Simulation summary

Q: What does r²SCAN+rVV10 give for ordered Cs0.4K1.6UO4 (I4/m)?
A: The unit cell volume is 1270 Å³, the number of atoms in the cell is 70 and the volume per atom is 18.15 Å³.

Task: estimate the r²SCAN+D3(BJ) result for BiS2 (C2/m).
Answer: unit cell volume (Z = 4) 319.9 Å³

Task: estimate the MACE-MPA-0 (machine-learned potential) result for Zn4Pb3S5Se2 (R3m).
Answer: volume of the conventional unit cell (hexagonal axes, 42 atoms) 1111 Å³ and volume per atom 26.44 Å³

Task: estimate the DFT-PBE result for Co4WTi (F-43m).
Answer: unit cell volume 289.9 Å³ and number of atoms in the cell 24

Task: estimate the GFN1-xTB (tight binding) result for ordered In0.2Ga0.2Al0.6As (R3m).
Answer: unit cell volume (hexagonal axes) 688.6 Å³ and number of atoms in the cell 30

Task: estimate the PBE+D3(BJ) result for BiSbTe3 (P21/m).
Answer: cell volume V (10 atoms) 326.7 Å³ and volume per atom 32.67 Å³

Q: What does PET-MAD-S 1.6 (machine-learned potential) give for Lu2AsTe (R-3m)?
A: The cell volume V (hexagonal axes) is 298.0 Å³ and the number of formula units Z is 3.

Q: What does rVV10 give for Zr3S4Se2 (Cm)?
A: The cell volume V (18 atoms) is 434.1 Å³ and the volume per atom is 24.11 Å³.

Task: estimate the r²SCAN0 result for InGa5P4Sb2 (P3m1).
Answer: unit cell volume 281.8 Å³, number of atoms in the cell 12 and volume per atom 23.48 Å³

Q: What does PET-OMat-S (machine-learned potential) give for NbMoN2 (P-6)?
A: The unit-cell volume (Z = 3) is 135.1 Å³ and the volume per atom is 11.26 Å³.

Task: estimate the r²SCAN+rVV10 result for PdH2I4 (P-1).
Answer: unit cell volume 211.8 Å³, number of formula units Z 1 and volume per atom 30.25 Å³

Task: estimate the DFT-r2SCAN result for Cu2BaO4 (I4_1/a).
Answer: unit cell volume (28 atoms) 371.8 Å³ and volume per atom 13.28 Å³

Q: What does DFT-r2SCAN give for SnZn2S4 (I-42m)?
A: The unit cell volume (14 atoms) is 315.5 Å³.

Q: What does AM05 give for CuCoTi2 (P4mm)?
A: The unit cell volume is 53.12 Å³ and the number of atoms in the cell is 4.

Q: What does PET-OMAD-S (machine-learned potential) give for Sc6InAlN8 (P-42m)?
A: The unit cell volume is 221.1 Å³, the number of formula units Z is 1 and the volume per atom is 13.82 Å³.

Q: What does DFT-r2SCAN give for Dy6Ni2Si (Immm)?
A: The cell volume V (Z = 4) is 859.7 Å³.

Task: estimate the DFT-r2SCAN result for AgK5O2Te (P4/mmm).
Answer: cell volume V (Z = 1) 269.5 Å³ and volume per atom 29.95 Å³

Task: estimate the DFT-r2SCAN result for PbSiTeO6 (P312).
Answer: unit cell volume (9 atoms) 117.7 Å³

Q: What does PET-MAD-S 1.6 (machine-learned potential) give for ordered AlP0.5Sb0.5 (P3m1)?
A: The volume of the conventional unit cell (4 atoms) is 99.31 Å³ and the volume per atom is 24.83 Å³.

Q: What does DFT-PBEsol give for VSn2 (Fddd)?
A: The cell volume is 942.8 Å³, the number of formula units Z is 16 and the volume per atom is 19.64 Å³.

Q: What does DFT-PBEsol give for Ga2HgSSe3 (P1)?
A: The unit cell volume (7 atoms) is 173.4 Å³.

Q: What does PET-OMAD-S (machine-learned potential) give for beta-HgS?
A: The volume of the unit cell (Z = 4) is 202.6 Å³.

Q: What does DFT-r2SCAN give for AlGaZnTa (Pmmm)?
A: The volume of the conventional unit cell (4 atoms) is 60.72 Å³.

Q: What does MACE-MPA-0 (machine-learned potential) give for ordered Cs0.5Li0.5Sn2Cl5 (I422)?
A: The unit cell volume (32 atoms) is 974.5 Å³.